Computed values

Within MACE-MPA-0 (machine-learned potential), Hf₃ZrV₂N₆ (space group P-6m2) is found to have a frequency of the lowest Γ-point optical mode (negative values denote imaginary frequencies) of 64.59 cm^-1.
C₁₆H₆O₁₀Ti₂ (space group I4₁22) (300 K) was studied in r2SCAN+rVV10, where its median v_g (heat carriers, highest-κ direction) equals 2.6 km s⁻¹.
Within r2SCAN+rVV10 shifted to the HSE06 gap, LiPbP (space group R-3m) is found to have an ordinary refractive index at 589 nm of 4.59 and a RI at 589 nm (along c) of 3.61.
ScMn3Rh4 (space group Im-3m) was studied in r2SCAN meta-GGA, where its magnetization M equals 1.6 Bohr magnetons per atom.
Zr₄Fe₃Al₁₆ (space group P4/mmm) was studied in r2SCAN meta-GGA, where its maximum integrated spin magnetization within an atomic sphere equals 1.05 μB.
Within r2SCAN meta-GGA, C₁₂H₈Br₂CuN₄ (space group P-1) is found to have a magnetization M of 0.0 Bohr magnetons per atom.
a film of crystalline NbTi on ZrO₂, with 7 O/nm² at the interface was studied in r2SCAN meta-GGA (remark: a learned potential made the glass; this method failed its lab check), where its metal gate effective work function equals 3.538 eV.
Ca₂YMgO (space group P4/mmm) was studied in r2SCAN meta-GGA, where its Re(ε) at 633 nm equals 0.70 and its imaginary part of the dielectric constant at a wavelength of 633 nm equals 13.